First-principles data

crystal  symmetry  method  result
LaPt2SnSi  #129  r2SCAN  number of 5d electrons per lanthanum atom in filled states 2.1; barycentre of the filled part of the La 5d band referenced to the Fermi energy -2.87 eV; number of 4f electrons per lanthanum atom in filled states 0.2; barycentre of the filled part of the La 4f band referenced to the Fermi energy -2.35 eV; number of 5d electrons per platinum atom in filled states 9.0; barycentre of the filled part of the Pt 5d band referenced to the Fermi energy -3.91 eV
AgSbTeSe  #8  r²SCAN+rVV10  number of 4d electrons per silver atom in filled states 9.9; barycentre of the filled part of the Ag 4d band referenced to the Fermi energy -3.69 eV; number of 5s electrons per antimony atom in filled states 1.8; barycentre of the filled part of the Sb 5s band referenced to the Fermi energy -9.40 eV; number of 5p electrons per antimony atom in filled states 2.8; number of 5s electrons per tellurium atom in filled states 1.8
Pd2CuZn9  P-1  r2SCAN  number of 4d electrons per palladium atom in filled states 9.6; barycentre of the filled part of the Pd 4d band referenced to the Fermi energy -3.42 eV; number of 3d electrons per copper atom in filled states 9.8; barycentre of the filled part of the Cu 3d band referenced to the Fermi energy -3.29 eV; number of 3d electrons per zinc atom in filled states 10; barycentre of the filled part of the Zn 3d band referenced to the Fermi energy -7.84 eV
NaBiIn2Br6  #14  r²SCAN+rVV10  number of 6s electrons per bismuth atom in filled states 2.0; occupied Bi 6s band center relative to the valence band maximum -10.16 eV; number of 6p electrons per bismuth atom in filled states 2.0; number of 5s electrons per indium atom in filled states 2.0; occupied In 5s band center relative to the valence band maximum -2.18 eV; number of 5p electrons per indium atom in filled states 0.8
Rb3Hg2Cl5F2  I4/mmm  r²SCAN+rVV10  number of 4p electrons per rubidium atom in filled states 6.0; occupied Rb 4p band center relative to the valence band maximum -9.48 eV; number of 5d electrons per mercury atom in filled states 9.9; occupied Hg 5d band center relative to the valence band maximum -5.52 eV; number of 3p electrons per chlorine atom in filled states 5.7; occupied Cl 3p band center relative to the valence band maximum -2.04 eV
La2MgCu4Ga3  #115  r2SCAN  number of 4s electrons per gallium atom in filled states 1.3; barycentre of the filled part of the Ga 4s band referenced to the Fermi energy -6.32 eV; number of 4p electrons per gallium atom in filled states 2.7; barycentre of the filled part of the Ga 4p band referenced to the Fermi energy -2.20 eV
Fr2LiPuI6  #225  r²SCAN+U  number of 6d electrons per plutonium atom in filled states 2.1; number of 5f electrons per plutonium atom in filled states 5.3; occupied Pu 5f band center relative to the valence band maximum -0.76 eV; number of 5p electrons per iodine atom in filled states 5.5; occupied I 5p band center relative to the valence band maximum -1.34 eV
Tl2ZrSi3O9  P63/m  r2SCAN  number of 3p electrons per silicon atom in filled states 0.9; occupied Si 3p band center relative to the valence band maximum -4.59 eV; number of 2p electrons per oxygen atom in filled states 5.1; occupied O 2p band center relative to the valence band maximum -2.70 eV
Cu2Mg(PO4)2  #1  r²SCAN+U  number of 3d electrons per copper atom in filled states 9.2; occupied Cu 3d band center relative to the valence band maximum -3.44 eV; number of 3p electrons per phosphorus atom in filled states 1.0; occupied P 3p band center relative to the valence band maximum -5.49 eV; number of 2p electrons per oxygen atom in filled states 5.1; occupied O 2p band center relative to the valence band maximum -3.28 eV
Ba4GeAt4  #12  r²SCAN+rVV10  number of 5p electrons per barium atom in filled states 6.0; occupied Ba 5p band center relative to the valence band maximum -14.10 eV; number of 4s electrons per germanium atom in filled states 1.7; occupied Ge 4s band center relative to the valence band maximum -6.57 eV; number of 4p electrons per germanium atom in filled states 4.5; occupied Ge 4p band center relative to the valence band maximum -0.35 eV
CrNi12Ge3  #123  r2SCAN  number of 3d electrons per chromium atom in filled states 5.1; barycentre of the filled part of the Cr 3d band referenced to the Fermi energy -2.55 eV; number of 3d electrons per nickel atom in filled states 8.9; barycentre of the filled part of the Ni 3d band referenced to the Fermi energy -2.05 eV; number of 4s electrons per germanium atom in filled states 1.5; barycentre of the filled part of the Ge 4s band referenced to the Fermi energy -9.89 eV
SnGeSiO6  #149  r2SCAN  number of 5s electrons per tin atom in filled states 0.7; occupied Sn 5s band center relative to the valence band maximum -7.19 eV; number of 5p electrons per tin atom in filled states 0.9; occupied Sn 5p band center relative to the valence band maximum -4.60 eV; number of 4s electrons per germanium atom in filled states 0.6; occupied Ge 4s band center relative to the valence band maximum -7.78 eV
LaPt2In3  #191  r2SCAN  number of 5s electrons per indium atom in filled states 1.0; barycentre of the filled part of the In 5s band referenced to the Fermi energy -6.40 eV; number of 5p electrons per indium atom in filled states 2.2; barycentre of the filled part of the In 5p band referenced to the Fermi energy -3.44 eV
Ba2TiVO6  #139  r²SCAN+U  number of 5p electrons per barium atom in filled states 5.9; occupied Ba 5p band center relative to the valence band maximum -10.93 eV; number of 3d electrons per titanium atom in filled states 2.0; occupied Ti 3d band center relative to the valence band maximum -3.85 eV; number of 3d electrons per vanadium atom in filled states 3.0; occupied V 3d band center relative to the valence band maximum -3.36 eV
LaMg2Zn2In2  #166  r2SCAN  number of 5d electrons per lanthanum atom in filled states 2.6; barycentre of the filled part of the La 5d band referenced to the Fermi energy -1.92 eV; number of 4f electrons per lanthanum atom in filled states 0.1; barycentre of the filled part of the La 4f band referenced to the Fermi energy -1.32 eV; number of 3d electrons per zinc atom in filled states 10; barycentre of the filled part of the Zn 3d band referenced to the Fermi energy -7.52 eV
CaAgSbTe3  #11  r²SCAN+rVV10  number of 4d electrons per silver atom in filled states 9.9; occupied Ag 4d band center relative to the valence band maximum -4.28 eV; number of 5s electrons per antimony atom in filled states 2.0; occupied Sb 5s band center relative to the valence band maximum -8.79 eV; number of 5p electrons per antimony atom in filled states 2.6; number of 5s electrons per tellurium atom in filled states 1.9